| Formula | Symmetry | Case | Theory | Remark | Highest stable charge [e] | Lowest stable charge [e] |
|---|---|---|---|---|---|---|
| hexagonal lanthanum oxide | - | nearest-neighbor Y_La–Y_La pair | HSE | shallow levels aren't counted | 1 | -1 |
| C (carbon) | Fd-3m, no. 227 | nearest-neighbor Si_C–Be_C pair | HSE | shallow levels aren't counted | 0 | -2 |